{"formula": "LaCuOTe", "sg": "P4/nmm, no. 129", "xc": "DFT-HSE06", "volume of the conventional unit cell [Å³]": 164.4, "number of atoms in the cell": 8}
{"formula": "InGaAl₂N₄", "sg": "Cm, no. 8", "xc": "WC", "unit cell volume [Å³]": 191.5, "number of formula units Z": 2}
{"formula": "VZr2CN2", "sg": "I4mm", "xc": "DFT-PBEsol", "volume of the unit cell [Å³]": 133.8, "number of atoms in the cell": 12, "volume per atom [Å³]": 11.15}
{"formula": "Ti2AgAl3", "sg": "P3m1", "xc": "PET-OMAD-S (machine-learned potential)", "cell volume V (6 atoms) [Å³]": 98.14}
{"formula": "C₁₆H₂Br₂F₁₀N₄", "sg": "P1̄, no. 2", "xc": "vdW-DF2", "conventional cell volume [Å³]": 427.0, "number of formula units Z": 1, "volume per atom [Å³]": 12.56}
{"formula": "SnNiIn₂", "sg": "P3m1, no. 156", "xc": "DFT-PBEsol", "unit cell volume [Å³]": 86.10, "number of atoms in the cell": 4}
{"formula": "Zr₄TiS₅", "sg": "C2/m, no. 12", "xc": "DFT-PBEsol", "conventional cell volume [Å³]": 369.9, "number of formula units Z": 2}
{"formula": "Sn3Si7", "sg": "I-4m2", "xc": "DFT-HSE06", "unit cell volume [Å³]": 479.0, "number of formula units Z": 2}
{"formula": "Sc3Ga3WO12", "sg": "R3", "xc": "PET-OMAD-S (machine-learned potential)", "conventional cell volume (hexagonal axes, 57 atoms) [Å³]": 614.4, "volume per atom [Å³]": 10.78}
{"formula": "HfNi2As2", "sg": "I4/mmm", "xc": "AM05", "unit cell volume [Å³]": 144.6, "number of formula units Z": 2, "volume per atom [Å³]": 14.46}
{"formula": "La4AgS7", "sg": "C2/m", "xc": "SevenNet-0 (machine-learned potential)", "volume of the unit cell (Z = 2) [Å³]": 603.0}
{"formula": "LiGeVO₄", "sg": "Imma, no. 74", "xc": "r²SCAN+U", "unit cell volume (Z = 4) [Å³]": 272.4}
{"formula": "TiTaCu₆", "sg": "Pmm2, no. 25", "xc": "PET-OMAD-S (machine-learned potential)", "volume of the unit cell [Å³]": 101.3, "number of atoms in the cell": 8}
{"formula": "AlB₄Sb₅", "sg": "R3m, no. 160", "xc": "DFT-PBEsol", "unit cell volume (hexagonal axes, 30 atoms) [Å³]": 594.3}
{"formula": "SrNiAuZn₂", "sg": "Cmcm, no. 63", "xc": "BLYP", "unit cell volume (Z = 4) [Å³]": 416.7, "volume per atom [Å³]": 20.84}
{"formula": "Y₃O₃TeCl", "sg": "P4mm, no. 99", "xc": "r²SCAN+rVV10", "unit cell volume (16 atoms) [Å³]": 301.9}
{"formula": "CsYSeTe", "sg": "R3m, no. 160", "xc": "DFT-PBEsol", "volume of the conventional unit cell (hexagonal axes) [Å³]": 414.6, "number of atoms in the cell": 12}
{"formula": "Cs9Fe2O8", "sg": "C2/c", "xc": "r²SCAN+U", "unit cell volume (Z = 4) [Å³]": 1940, "volume per atom [Å³]": 25.52}
{"formula": "AuCuGa₂Se₄", "sg": "I4̄2m, no. 121", "xc": "r²SCAN+SOC", "cell volume V [Å³]": 369.6, "number of formula units Z": 2}
{"formula": "Lu₂ScZn₉", "sg": "P3̄m1, no. 164", "xc": "DFT-PBE", "cell volume V [Å³]": 216.1, "number of formula units Z": 1}
{"formula": "C₃F₆", "sg": "P1̄, no. 2", "xc": "HSE06+D3(BJ)", "cell volume (18 atoms) [Å³]": 246.6, "volume per atom [Å³]": 13.70}
{"formula": "Cs6OPo2", "sg": "P-3m1", "xc": "r²SCAN+D3(BJ)-ATM", "unit cell volume (Z = 1) [Å³]": 394.9, "volume per atom [Å³]": 43.88}
{"formula": "AcSn₃", "sg": "P6₃/mmc, no. 194", "xc": "DFT-r2SCAN", "conventional cell volume [Å³]": 240.5, "number of formula units Z": 2, "volume per atom [Å³]": 30.06}
{"formula": "Ga₃B₂NAs₄", "sg": "R3m, no. 160", "xc": "DFT-PBEsol", "volume of the conventional unit cell (hexagonal axes, 30 atoms) [Å³]": 495.6}
{"formula": "NiPdP₄", "sg": "P1̄, no. 2", "xc": "r²SCAN+rVV10", "cell volume V (Z = 1) [Å³]": 93.60, "volume per atom [Å³]": 15.60}
{"formula": "GeCSi₁₀", "sg": "Cm, no. 8", "xc": "DFT-r2SCAN", "cell volume (Z = 2) [Å³]": 446.4, "volume per atom [Å³]": 18.60}
{"formula": "Na₂YAgI₅Br", "sg": "P1, no. 1", "xc": "DFT-PBEsol", "volume of the conventional unit cell [Å³]": 365.6, "number of atoms in the cell": 10}
{"formula": "Y₂SnGe", "sg": "Pm, no. 6", "xc": "MACE-MPA-0 (machine-learned potential)", "cell volume (4 atoms) [Å³]": 101.6}
{"formula": "Os₂Sb₂TeS", "sg": "P1̄, no. 2", "xc": "DFT-r2SCAN", "unit-cell volume [Å³]": 248.0, "number of formula units Z": 2, "volume per atom [Å³]": 20.67}
{"formula": "HfSc₅Au₈", "sg": "Cmmm, no. 65", "xc": "DFT-r2SCAN", "volume of the unit cell [Å³]": 541.9, "number of formula units Z": 2, "volume per atom [Å³]": 19.35}
{"formula": "LiCu5Be(BF4)F12", "sg": "P-1", "xc": "r²SCAN+rVV10", "unit cell volume (48 atoms) [Å³]": 516.0}
{"formula": "SrAuGe₃", "sg": "I4mm, no. 107", "xc": "PET-OMAD-S (machine-learned potential)", "unit cell volume (Z = 2) [Å³]": 212.2, "volume per atom [Å³]": 21.22}